Calculated properties

compound & symmetry & system & theory & remark & result \\
\hline
Cs$_{3}$Tl$_{3}$CaCl$_{8}$ & R$\bar{3}$m & - & r2SCAN+rVV10 & - & ΔH$_{f}$ -1.9 eV atom⁻¹ \\
hexagonal AuSn(10$\bar{1}$0)/tetragonal InPS$_{4}$(100) stack & - & - & r2SCAN+rVV10 & - & shortest interatomic distance across the interface 2.53 Å; interfacial dipole -1.22 eV \\
NaPbCu$_{2}$Cl$_{6}$ & P1 & - & r2SCAN+U+rVV10 & - & occupied Cl 3p band center relative to the Fermi level -3.37 eV \\
CdMg$_{5}$Se$_{6}$ & P3m1 & - & DFT (PBEsol) & - & mean atomic volume 26 A^3/atom \\
MgZrIrAl & F$\bar{4}$3m & - & HSE06 hybrid DFT & - & incompressibility 155 GPa \\
Hf$_{3}$Nb$_{2}$B$_{6}$ & Cmmm & - & r2SCAN with the coupling to phonons & - & electronic specific heat coefficient γ calculated with r2SCAN 9.76 mJ/(mol K²) \\
Y$_{2}$Ni$_{4}$InGa$_{3}$ & P$\bar{4}$m2 & - & r2SCAN meta-GGA & - & mean Y Bader volume 15.6 Å³; mean Ni Bader volume 16.5 Å³; mean In Bader volume 19.6 Å³; mean Ga Bader volume 16.9 Å³ \\
amorphous Te$_{0.84}$Ge$_{0.09}$S$_{0.07}$ & - & - & r2SCAN+rVV10 & a learned potential made the glass & dens. 5.424 g/cc; elastic modulus 18.757 GPa; average coordination number 2.380; mean bond length ⟨d⟩ 2.735 Å; formation energy 0.073 eV atom⁻¹ \\
SrCaCuO$_{3}$ & Imm2 & - & r2SCAN shifted to the HSE06 gap & - & calculated absorption onset relative to the band gap 0.31 eV; direct absorption onset at α = 10 μm⁻¹ 3.53 eV; coefficient of direct absorption for 589 nm light 0.00 per μm; theoretical maximum power conversion efficiency of a 0.5 μm thick solar cell from direct absorption 1.0 % \\
BaAmF5 & C2/c & - & r2SCAN meta-GGA & - & mean atomic volume 16 A^3/atom \\
Ca4YTe5 & I4/mmm & - & r2SCAN+rVV10 & - & magnetic moment per atom 0.0 μ_B/atom \\
tetragonal SnO & P4/nmm & diffusion of interstitial He, q=0 & r2SCAN meta-GGA & - & migration barrier in the (0 0 1) plane 0.54 eV; upper bound for the barrier height of long-range 3-D migration 1.79 eV \\